Task: estimate the r²SCAN+rVV10 with HSE06 band edges result for a Zn_In center in tetragonal indium sesquitelluride (In₂Te₃) (I4₁md) (remark: further charges may be stable).
Answer: zero-phonon transition energy for electron capture by the q = 0 defect 1.51 eV, Franck-Condon shift d_FC for capture of an electron by a center of charge 0 0.43 eV, mean phonon energy of the q → q − 1 electron-capture transition with q = 0 13 meV, lower limit of the Huang-Rhys parameter for electron capture at q = 0 32.8, classical barrier for nonradiative electron capture in the 0 charge state 0.69 eV and emission maximum assuming radiative electron capture by a center of charge 0 1.08 eV

Q: What does DFT-r2SCAN give for orthorhombic Sc₆RhIn₅ (Cmmm)?
A: The partial DOS of Sc 3d states at E_F per eV and Sc atom is 0.76, the partial DOS of Rh 4d states at E_F per eV and Rh atom is 0.59, the partial DOS of In 5s states at E_F per eV and In atom is 0.028 and the partial DOS of In 5p states at E_F per eV and In atom is 0.15.

Task: estimate the DFT-r2SCAN result for interstitial He in MgSi (P21/m).
Answer: He binding energy (one added atom) -1.59 eV, volume change on inserting one He atom 8.5 Å3 and ΔM_tot of the cell on adding one He atom 0.00 μB

Q: What does r²SCAN+rVV10 give for orthorhombic NbV₂MoTe₈ (Pmm2)?
A: The 5s orbital population per Te atom (occupied states) is 1.8, the Te 5s-band center vs. E_F (occupied states) is -11.20 eV, the 5p orbital population per Te atom (occupied states) is 4.2 and the Te 5p-band center vs. E_F (occupied states) is -2.85 eV.

Q: What does DFT-r2SCAN give for monoclinic Pt₂Ni₃B₂ (C2/m)?
A: The N(E) within ~0.2 eV of E_F is 0.452 states/eV per atom.

Task: estimate the DFT-r2SCAN result for cubic perovskite LiEuH₃.
Answer: real relative permittivity (n² − k²) at 633 nm 4.8 and dielectric loss factor ε″ at 633 nm wavelength 2.6

Q: What does SevenNet-0 (machine-learned potential) give for Na2LaYS4 (P2/m)?
A: The atomic volume is 24 Å³/atom.

Task: estimate the DFT-r2SCAN result for a monoclinic La₅Pd₂O₁₂(001) slab (C2/m) (outermost layer LaO₂, subsurface 2 O and, on the other side, outermost layer La, subsurface 2 O).
Answer: mean surface energy γ 1.00 J m-2 and mean direction-averaged surface stress (tensile positive) 0.3 N/m

Task: estimate the DFT-PBEsol result for monoclinic ordered MgSiAs₁.₅P₀.₅ (C2).
Answer: incompressibility 66 GPa

Q: What does r²SCAN+rVV10 give for InNpI4 (C2/c)?
A: The average Bader charge of In is 0.65 e, the average Bader charge of Np is 1.80 e and the average Bader charge of I is -0.61 e.

Q: What does DFT-PBEsol give for trigonal TaW₄Mo (P3̄m1)?
A: The incompressibility is 298 GPa.

Task: estimate the DFT-r2SCAN result for rhombohedral samarium triformate (Sm(HCO₂)₃) (R3m).
Answer: rms vibrational amplitude of oxygen in the c direction at 298 K 0.099 angstrom and rms thermal displacement of O atoms normal to the c axis at 298 K 0.117 angstrom

Task: estimate the DFT-r2SCAN result for orthorhombic ZrPd₂Zn (Pmmn).
Answer: elastic modulus c11 251 GPa, elastic modulus c12 91.1 GPa, elastic modulus c13 129 GPa, elastic modulus c22 250 GPa, elastic modulus c23 121 GPa and elastic modulus c33 243 GPa

Task: estimate the DFT-r2SCAN result for RhSnPb (Cmce) (1 + 1 superlattice).
Answer: N(E) within ~0.4 eV of E_F 0.432 states/eV per atom

Q: What does DFT-PBEsol give for monoclinic BaCF (C2/m) (-1.2% biaxial strain in the (001) plane)?
A: The frequency of the lowest Γ-point optical mode (negative values denote imaginary frequencies) is 54.69 cm^-1, the mean electronic dielectric constant ε_∞ is 3.029 and the long-wavelength index of refraction (isotropic average) is 1.740.

Task: estimate the DFT-r2SCAN result for β-UO2(SO4) (P21/c).
Answer: conduction-band density-of-states effective mass 45 m₀, conduction band effective density of states N_c at 300 K 7.7e+21 per cm³, splitting between the lowest and second-lowest conduction bands 0.00 eV, hole effective mass m_p* 6.8 m₀, hole DOS mass m_dh 7.7 m₀ and N_v at 300 K 5.3e+20 per cm³